LaAgMgCd4 (#123) by r2SCAN -> ρ 6.809 g cm⁻³, average nearest-neighbour interatomic distance 2.984 angstrom, unit cell dimension a 4.911 angstrom, cell length c 7.289 angstrom, Cd-site bond length averaged over the 11 nearest neighbours 3.244 angstrom